First-principles data

| formula | functional | remark | Ec(SiO2) − Ev(Si) [eV] |
|---|---|---|---|
| amorphous SiO2 on Si(111) | r2SCAN with dielectric-dependent hybrid r2SCAN band edges | the glass was annealed by switching bonds; doubtful; this method missed its lab check | 4.43 |